Simulation summary

Ti2RuIr (space group Fm-3m) / PBEsol / conventional cell volume: 229.4 Å³ / number of atoms in the cell: 16
orthorhombic CaGa2Se2Te2 (space group Cccm, #66) / HSE06 / cell volume (28 atoms): 807.4 Å³ / volume per atom: 28.84 Å³
tetragonal GaTiO3F (space group P4/m, #83) / r2SCAN / volume of the unit cell (24 atoms): 307.9 Å³
tetragonal RuP4 (space group P4_12_12, #92) / r²SCAN+rVV10 / unit cell volume (Z = 4): 308.2 Å³
monoclinic Sc3Ga2N5 (space group C2/m, #12) / r2SCAN / unit-cell volume: 212.5 Å³ / number of formula units Z: 2
rhombohedral TlSbO3 (space group R-3, #148) / optB86b-vdW / conventional cell volume (hexagonal axes): 534.6 Å³ / number of formula units Z: 6
tetragonal Ba2Bi (space group I4/mmm, #139) / PET-OMAD-S (machine-learned potential) / unit-cell volume (Z = 4): 518.1 Å³
GaTe (space group I4/mcm) / PBEsol / cell volume V: 420.6 Å³ / number of formula units Z: 8 / volume per atom: 26.29 Å³
orthorhombic TaAgAl (space group Imma, #74) / HSEsol / unit-cell volume: 191.3 Å³ / number of formula units Z: 4
trigonal Na2Mg2Zr6In2N3 (space group P-3m1, #164) / r2SCAN / conventional cell volume (Z = 1): 298.1 Å³
scheelite-type CaZnF4 / r2SCAN / volume of the unit cell: 303.6 Å³ / number of atoms in the cell: 24 / volume per atom: 12.65 Å³
MnO (space group P-6m2) / r²SCAN+U / volume of the unit cell (Z = 1): 34.42 Å³
trigonal MgBr2 (space group P-3m1, #164) / r²SCAN+rVV10 / volume of the conventional unit cell: 79.47 Å³ / number of atoms in the cell: 3
hexagonal Cr4GaGeC2 (space group P6_3/mmc, #194) / r2SCAN / unit cell volume (16 atoms): 192.0 Å³
monoclinic Na12(CN2)5 (space group C2/m, #12) / r²SCAN+rVV10 / cell volume V: 760.9 Å³ / number of atoms in the cell: 54
PbAl2I2Br6 (space group C2/m) / r²SCAN+rVV10 / cell volume V (Z = 2): 790.5 Å³
orthorhombic K2CuP (space group Cmcm, #63) / r²SCAN+rVV10 / cell volume V (16 atoms): 405.8 Å³
Ca2C3 (space group C2/m) / r2SCAN / unit-cell volume: 145.7 Å³ / number of formula units Z: 2
orthorhombic YIn11Mo12O48 (space group Cmmm, #65) / r²SCAN+U / unit-cell volume: 1747 Å³ / number of formula units Z: 2
ω-Zr (space group P6/mmm, #191) / revTPSS / unit-cell volume (3 atoms): 67.75 Å³
orthorhombic Dy3Ir3Ga8 (space group Immm, #71) / r2SCAN / unit cell volume (28 atoms): 499.0 Å³
HfPd8Al2 (space group Immm) / r2SCAN / unit-cell volume (22 atoms): 339.0 Å³
monoclinic RbAgZnS2 (space group C2/c, #15) / PBEsol / volume of the conventional unit cell: 462.9 Å³ / number of atoms in the cell: 20 / volume per atom: 23.14 Å³
orthorhombic CdZn4STe4 (space group Imm2, #44) / PBE / conventional cell volume: 573.7 Å³ / number of atoms in the cell: 20
monoclinic Bi3NbO5 (space group Pc, #7) / r²SCAN+rVV10 / volume of the unit cell (54 atoms): 900.2 Å³ / volume per atom: 16.67 Å³
CoPt7Ge2 (space group Cm) / PBEsol / cell volume V (20 atoms): 309.5 Å³
La2Ir2In (space group C2/c) / r2SCAN / volume of the conventional unit cell: 477.0 Å³ / number of atoms in the cell: 20
cubic NaAuSb (space group F-43m, #216) / r2SCAN / volume of the conventional unit cell: 286.4 Å³ / number of formula units Z: 4 / volume per atom: 23.87 Å³
hexagonal KInO2 (space group P6_3/mmc, #194) / r2SCAN / unit-cell volume: 115.7 Å³ / number of formula units Z: 2 / volume per atom: 14.46 Å³
YNiC2 (space group Amm2) / PBE / unit-cell volume: 97.92 Å³ / number of atoms in the cell: 8
monoclinic HfTi2N3 (space group P2_1/m, #11) / mBEEF / volume of the conventional unit cell: 121.6 Å³ / number of atoms in the cell: 12
cubic TiPt6Sn (space group Fm-3m, #225) / r2SCAN / unit cell volume (Z = 4): 502.1 Å³